Computed values

Within r2SCAN meta-GGA, tetragonal Rh$_{3}$Ir [No. 123] is found to have a DOS at the Fermi level of 1.14 per eV per atom.

orthorhombic Ca$_{3}$GaAs$_{3}$ [No. 62] was studied in r2SCAN meta-GGA, where its ΔE$_{f}$ equals -1.21 eV/atom.